Computed values

Compound  Symmetry  Theory  Result
AgZn2GaTe4  I-42m  r2SCAN+rVV10  unit cell volume (16 atoms) 465.6 Å³; volume per atom 29.10 Å³
Zr2SSe2Te  P3m1  rev-vdW-DF2  unit-cell volume (6 atoms) 159.0 Å³
rock-salt TiN  Fm-3m  GFN1-xTB (tight binding)  unit cell volume (8 atoms) 73.40 Å³; volume per atom 9.175 Å³
SnPb3Te4  P4/mmm  r2SCAN-L  cell volume (Z = 1) 276.1 Å³
BiAu6In3Sb2  Cm  PBEsol  cell volume (Z = 2) 552.8 Å³
LuNi4Cd  F-43m  MACE-MPA-0 (machine-learned potential)  volume of the conventional unit cell (24 atoms) 339.9 Å³; volume per atom 14.16 Å³
GaMgLi2  F-43m  r2SCAN  volume of the conventional unit cell 273.1 Å³; number of formula units Z 4
NiPd  Fd-3m  EAM (force field)  volume of the conventional unit cell (32 atoms) 422.6 Å³
Cu2STe  I-42d  HSE06  cell volume 335.7 Å³; number of formula units Z 4
Ni5NaGe3  Cmcm  r2SCAN  conventional cell volume (Z = 4) 517.7 Å³
PdAs2  Pa-3  r2SCAN  cell volume V 219.2 Å³; number of atoms in the cell 12
Cu2Au3Ba  P6/mmm  LDA  unit cell volume 112.1 Å³; number of formula units Z 1